Computed values

Crystal	Space group	Theory	Result
K2ZnGeSe4	I-4	r²SCAN+rVV10	volume of the unit cell (16 atoms) 447.7 Å³
rock-salt scandium monobismuthide	Fm3̄m, cubic	r²SCAN+rVV10	cell volume V 214.2 Å³; number of atoms in the cell 8
RuNiSi4	R-3m	GGA-PBEsol	unit cell volume (hexagonal axes) 250.3 Å³; number of atoms in the cell 18
tetragonal NiCoP₂	P4/mmm, tetragonal	MACE-MPA-0 (machine-learned potential)	cell volume V (4 atoms) 45.79 Å³